Simulation summary

V3GaC in Cmcm by r²SCAN => superconducting gap Δ 0.28 meV, relative variation of the superconducting energy gap Δ 96 %, London penetration depth λ_L 89 nm, coherence length ξ 130 nm, electronic heat capacity coefficient renormalised by electron-phonon coupling 9.5 mJ/(K² mol of formula units), DOS at E_F summed over both spin channels 0.53 per eV per atom
Ti3Ni4Zn in R-3m by r²SCAN => superconducting gap Δ 0.81 meV, relative variation of the superconducting energy gap Δ 27 %, London penetration depth λ_L 84 nm, coherence length ξ 35 nm, electronic heat capacity coefficient renormalised by electron-phonon coupling 28 mJ/(K² mol of formula units), DOS at E_F summed over both spin channels 0.78 per eV per atom
BaPt2Ga4 in Immm by r²SCAN => superconducting gap Δ 0.029 meV, London penetration depth λ_L 45 nm, coherence length ξ 4000 nm, electronic heat capacity coefficient renormalised by electron-phonon coupling 7.7 mJ/(K² mol of formula units), DOS at E_F summed over both spin channels 0.33 per eV per atom, free-carrier plasma frequency 5.1 eV
Ta4NbW in P4/mmm by PBEsol + spin-orbit coupling => superconducting gap Δ 0.59 meV, relative variation of the superconducting energy gap Δ 35 %, London penetration depth λ_L 36 nm, coherence length ξ 120 nm, electronic heat capacity coefficient renormalised by electron-phonon coupling 26 mJ/(K² mol of formula units), DOS at E_F summed over both spin channels 1.08 per eV per atom
YPdIn in P-62m by r²SCAN => superconducting gap Δ 0.61 meV, relative variation of the superconducting energy gap Δ 40 %, London penetration depth λ_L 69 nm, coherence length ξ 70 nm, electronic heat capacity coefficient renormalised by electron-phonon coupling 11 mJ/(K² mol of formula units), DOS at E_F summed over both spin channels 0.91 per eV per atom
Ca2Ni12P7 in P-6 by r²SCAN => superconducting gap Δ 0.21 meV, relative variation of the superconducting energy gap Δ 23 %, London penetration depth λ_L 96 nm, coherence length ξ 130 nm, electronic heat capacity coefficient renormalised by electron-phonon coupling 53 mJ/(K² mol of formula units), DOS at E_F summed over both spin channels 0.71 per eV per atom
Y3Mg3RhCuZn in P-6 by r²SCAN => superconducting gap Δ 0.077 meV, London penetration depth λ_L 66 nm, coherence length ξ 700 nm, electronic heat capacity coefficient renormalised by electron-phonon coupling 23 mJ/(K² mol of formula units), DOS at E_F summed over both spin channels 0.76 per eV per atom, free-carrier plasma frequency 3.6 eV
CaZn in Cmcm by r²SCAN => superconducting gap Δ 0.035 meV, London penetration depth λ_L 45 nm, coherence length ξ 2500 nm, electronic heat capacity coefficient renormalised by electron-phonon coupling 5.1 mJ/(K² mol of formula units), DOS at E_F summed over both spin channels 0.77 per eV per atom, free-carrier plasma frequency 5.1 eV